Calculated properties

crystal	space group	theory	result
Al1 O2 P1 S2	P1	DFT (PBEsol)	volume of the conventional unit cell 113.8 Å³; number of atoms in the cell 6
Hg3 Mg1 Te4	P-43m	SCAN	unit cell volume 272.3 Å³; number of atoms in the cell 8
hcp copper	P6_3/mmc	PET-MAD-S 1.6 (machine-learned potential)	unit cell volume (2 atoms) 22.90 Å³
Hf1 O6 Sn1 Sr2	I4/m	WC	unit cell volume 269.0 Å³; number of atoms in the cell 20; volume per atom 13.45 Å³